Simulation summary

When AgCr2S4 (space group C2/m, No. 12) is calculated with r²SCAN, the mean Bader effective charge QB of Ag is 0.58 e, the mean Bader effective charge QB of Cr is 1.40 e and the mean Bader effective charge QB of S is -0.84 e.
We ran HSE on a nitrogen substitutional on tellurium in Cu2MgSnTe4 (space group I-42m, No. 121) and found that its transition level ε(0/1-) measured from the VBM is 0.06 eV and its transition level ε(0/1-) measured down from the CBM is 0.88 eV.
When a 2D form of PtTeCl2 (space group P-1, No. 2) (2 layers thick) is calculated with r²SCAN, the surface ionization energy is 7.07 eV.
When the Si 2p core level of AlSiTe (space group R-3m) (reference: silicon, in space group 227) is calculated with r²SCAN, the core-electron binding energy (CEBE) measured from the VB top is 98.96 eV, the core-electron binding energy shift (ΔCEBE) is 0.17 eV, the initial-state BE shift is 0.17 eV and the screening contribution to the core-level shift is 0.00 eV.
When MgHg2Te3 (space group Cc) is calculated with r2SCAN+rVV10, the hole effective mass at 12° from the normal to the bc plane is 0.52 mₑ, the mh* (12° from c) is 0.64 mₑ and the hole effective mass along b is 0.73 mₑ.
When Li2MnSbSe4 (space group P2/m, No. 10) is calculated with r²SCAN, the atomic volume is 21.1 Å^3/atom.
When the (111) surface of HfZn (space group Pm-3m) is calculated with r²SCAN, the specific surface energy is 2.11 J m-2.
We ran r²SCAN on Sr2CuAu4Zn3 (space group P-4m2, No. 115) and found that its occupation n_3d per Cu atom is 9.8, its copper 3d band centre (filled states only, Fermi level at zero) is -2.39 eV, its occupation n_5d per Au atom is 9.8, its gold 5d band centre (filled states only, Fermi level at zero) is -4.84 eV, its occupation n_3d per Zn atom is 10 and its zinc 3d band centre (filled states only, Fermi level at zero) is -7.57 eV.
We ran SCAN on rock-salt SrTe (space group Fm-3m) and found that its atomic volume is 37.1 Å^3/atom.
When germanium(IV) chloride (space group I-42m, No. 121) is calculated with HSE06+D3, the mass per unit volume is 2.180 g/cm^3, the mean NN distance is 2.111 Å, the unit-cell edge length a is 5.605 Å, the unit cell dimension c is 10.40 Å and the average distance from the Ge site to its 4 nearest neighbors is 2.111 Å.
When LiBSe2 (space group I-42d, No. 122) is calculated with MACE-MPA-0 (machine-learned potential), the lowest q = 0 optical phonon frequency ν_opt (minus sign if imaginary) is 89.36 cm-1.
We ran r2SCAN+rVV10 on Rb3Ag3MgBr8 (space group R-3m, No. 166) and found that its calculated bandgap energy is 2.93 eV.